* Mn₂RhS₄ in #12: r²SCAN+SOC magneto-crystalline anisotropy energy density K_MCA 0.14 MJ/m³, magnetocrystalline anisotropy (MCA) 0.052 meV per magnetic atom
* VFeNiRu in #47: r²SCAN+SOC magneto-crystalline anisotropy energy density K_MCA 1.04 MJ/m³, magnetocrystalline anisotropy (MCA) 0.16 meV per magnetic atom, magnetic anisotropy field H_K 4.5 T, dimensionless magnetic hardness (κ) 1.97, upper bound on (BH)_max 66 kJ/m³, net spin magnetization 0.58 T
* La₃Al₂VO₉ in #12: r²SCAN+SOC magneto-crystalline anisotropy energy density K_MCA 0.0010 MJ/m³
* Mn₂Pd₉Au in #123: r²SCAN+SOC magneto-crystalline anisotropy energy density K_MCA -0.33 MJ/m³, magnetocrystalline anisotropy (MCA) -0.19 meV per magnetic atom
* VNiPd₁₄ in #123: r²SCAN+SOC magneto-crystalline anisotropy energy density K_MCA 0.25 MJ/m³, magnetocrystalline anisotropy (MCA) 0.18 meV per magnetic atom, net spin magnetization 0.09 T
* LaTiPt2Zn in I-4m2: r²SCAN+SOC magneto-crystalline anisotropy energy density K_MCA -0.21 MJ/m³, magnetocrystalline anisotropy (MCA) -0.13 meV per magnetic atom
* FePtAu₂ in #99: r²SCAN+SOC magneto-crystalline anisotropy energy density K_MCA -2.68 MJ/m³, net spin magnetization 0.66 T
* Pd5Pt3 in R-3m: r²SCAN+SOC magneto-crystalline anisotropy energy density K_MCA 2.14 MJ/m³, magnetocrystalline anisotropy (MCA) 0.20 meV per magnetic atom, magnetic anisotropy field H_K 17 T, dimensionless magnetic hardness (κ) 5.17, upper bound on (BH)_max 20 kJ/m³, net spin magnetization 0.32 T
* Ta₅W₄Fe in #123: r²SCAN+SOC magneto-crystalline anisotropy energy density K_MCA 2.20 MJ/m³, magnetocrystalline anisotropy (MCA) 2.2 meV per magnetic atom
* CaV₂Ir₂ in #139: r²SCAN+SOC magneto-crystalline anisotropy energy density K_MCA 6.04 MJ/m³
* SrMnAs₂ in #129: r²SCAN+SOC magneto-crystalline anisotropy energy density K_MCA 0.33 MJ/m³, magnetocrystalline anisotropy (MCA) 0.19 meV per magnetic atom
* Hf₂Co₂Ni in #71: r²SCAN+SOC magneto-crystalline anisotropy energy density K_MCA 0.39 MJ/m³, magnetocrystalline anisotropy (MCA) 0.089 meV per magnetic atom
* Cs₂KMnCl₆ in #139: r²SCAN+SOC magneto-crystalline anisotropy energy density K_MCA 0.22 MJ/m³, magnetocrystalline anisotropy (MCA) 0.41 meV per magnetic atom, net spin magnetization 0.15 T
* Na₂VAs₂ in #72: r²SCAN+SOC magneto-crystalline anisotropy energy density K_MCA 0.58 MJ/m³, magnetocrystalline anisotropy (MCA) 0.43 meV per magnetic atom
* Na₂RuTeO₆ in #146: r²SCAN+SOC magneto-crystalline anisotropy energy density K_MCA -5.16 MJ/m³, magnetocrystalline anisotropy (MCA) -4.1 meV per magnetic atom, net spin magnetization 0.18 T
* MnCo₅Ge₃ in #193: r²SCAN+SOC magneto-crystalline anisotropy energy density K_MCA 0.88 MJ/m³, magnetocrystalline anisotropy (MCA) 0.098 meV per magnetic atom, magnetic anisotropy field H_K 3.9 T, dimensionless magnetic hardness (κ) 1.85, upper bound on (BH)_max 64 kJ/m³, net spin magnetization 0.57 T
* Sc₂ZrCo₉ in #166: r²SCAN+SOC magneto-crystalline anisotropy energy density K_MCA 3.04 MJ/m³, magnetocrystalline anisotropy (MCA) 0.33 meV per magnetic atom, magnetic anisotropy field H_K 8.7 T, dimensionless magnetic hardness (κ) 2.22, upper bound on (BH)_max 154 kJ/m³, net spin magnetization 0.88 T
* Mn₃Pd₄Zn in #139: r²SCAN+SOC magneto-crystalline anisotropy energy density K_MCA -0.38 MJ/m³, magnetocrystalline anisotropy (MCA) -0.093 meV per magnetic atom
* CoO₂ in #12: r²SCAN+SOC magneto-crystalline anisotropy energy density K_MCA 0.62 MJ/m³, magnetocrystalline anisotropy (MCA) 0.12 meV per magnetic atom
* SrRu₂O₆ in #162: r²SCAN+SOC magneto-crystalline anisotropy energy density K_MCA 3.28 MJ/m³, magnetocrystalline anisotropy (MCA) 1.3 meV per magnetic atom
* ZrCo4Si2 in P42/mnm: r²SCAN+SOC magneto-crystalline anisotropy energy density K_MCA 0.92 MJ/m³, magnetocrystalline anisotropy (MCA) 0.13 meV per magnetic atom, magnetic anisotropy field H_K 3.0 T, dimensionless magnetic hardness (κ) 1.40, upper bound on (BH)_max 117 kJ/m³, net spin magnetization 0.77 T
* CaScNi₁₀ in #47: r²SCAN+SOC magneto-crystalline anisotropy energy density K_MCA 0.56 MJ/m³, magnetocrystalline anisotropy (MCA) 0.054 meV per magnetic atom, magnetic anisotropy field H_K 4.4 T, dimensionless magnetic hardness (κ) 2.65, upper bound on (BH)_max 20 kJ/m³, net spin magnetization 0.32 T
* BaMn₂F₆ in #162: r²SCAN+SOC magneto-crystalline anisotropy energy density K_MCA -0.15 MJ/m³, magnetocrystalline anisotropy (MCA) -0.068 meV per magnetic atom, net spin magnetization 0.77 T
* Fe₂Pd₄Au₃ in #12: r²SCAN+SOC magneto-crystalline anisotropy energy density K_MCA 1.10 MJ/m³, magnetocrystalline anisotropy (MCA) 0.47 meV per magnetic atom, magnetic anisotropy field H_K 4.3 T, dimensionless magnetic hardness (κ) 1.85, upper bound on (BH)_max 81 kJ/m³, net spin magnetization 0.64 T